## F-43m ZnTe(110) on Fm-3m PbSe(110)
r²SCAN+rVV10 with HSE06 band edges results
barrier height for holes going from the film to the substrate: -0.0483 eV
barrier height for electrons going from the substrate to the film: 1.67 eV

## rutile TiO2, Na interstitial migration, q = +1
r²SCAN results
barrier to migration in the [0 0 1] direction: 0.16 eV
activation barrier for 3D migration (upper bound): 1.08 eV

## Al5Mn3 in I4/mmm, tetragonal
r²SCAN, with independent particles results
film extinction coefficient at 193 nm: 2.56
index of refraction of the film at 193 nm: 1.21

## K2Sc2NpS6 in C2/m
r²SCAN+rVV10 results
first-neighbor distance r(Sc–S): 2.60 Å
first-neighbor distance r(Np–S): 2.68 Å
first-neighbor distance r(K–S): 3.13 Å

## LaCmBr3Cl3 in P-6, hexagonal, uniaxial strain ∥ [11-20]: +1.5%
r²SCAN results
largest atomic spin magnetic moment: 6.539 Bohr magnetons

## CoRuO3 in C2/m
r²SCAN+U results
net magnetization: 0.00 Bohr magnetons per atom

## GaCoFe3 in Cm, monoclinic
r²SCAN results
largest atomic magnetic moment: 2.92 Bohr magnetons
saturation magnetization: 1.86 T
magnitude of the spin polarization at the Fermi level: 25 %
FM stabilisation energy against the most favourable competing order: 56 meV per magnetic atom

## Lu2Sc2C3 in I213, temperature: 600, bands: hse06, carriers: holes, doping: 19
strained cells' levels (r²SCAN, without spin-orbit coupling) results
hole deformation potential: 1.6 eV

## monoclinic Dy2O3(401) slab in C2/m, monoclinic
r²SCAN results
surface formation energy: 1.10 J/m^2

## zinc-blende BePo
HSE results
electronic contribution to the dielectric constant: 8.23
refractive index n: 2.87
double refraction: 0.000
reflectivity below the band gap: 0.233
electronic polarizability αe: 8.53 Å³ per formula unit

## Ga5Sc3O12 in Ia-3d, cubic
r²SCAN results
Vzz at the Sc nucleus: 1.65 ×10²¹ V/m²
asymmetry parameter η of the Sc EFG tensor: 0.36
magnitude of the Sc quadrupole coupling constant: 8.78 MHz
max. NQR freq. (Sc): 1.86 MHz
Vzz at the O nucleus: 4.17 ×10²¹ V/m²
asymmetry parameter η of the O EFG tensor: 0.59

## Pd2TlS3 in R-3m, rhombohedral
r²SCAN results
mean Bader effective charge QB of Tl: 0.62 e
mean Bader effective charge QB of Pd: 0.39 e
mean Bader effective charge QB of S: -0.47 e

## Ca4K2Si8O21 in P-1, triclinic
r²SCAN results
elastic shear modulus: 41 GPa
Young's modulus: 104 GPa

## RuBi3O7 in C2221, orthorhombic
r²SCAN shifted to the HSE06 gap results
refractive index extrapolated to infinite wavelength: 3.24
electronic contribution to the dielectric constant: 10.5
589 nm refractive index: 2.05
long-wavelength Δn: 0.243
birefringence Δn at 589 nm: 0.602
direct optical absorption onset E_onset at 1 μm⁻¹: 1.24 eV

## non-crystalline Si0.85Sc0.15O1.925
r²SCAN results
remark: a learned potential made the glass
E_form: -2.991 eV per atom

## Ga2FeS4 in I-42m, tetragonal
r²SCAN results
max. atomic-sphere spin moment ms: 3.26 Bohr magnetons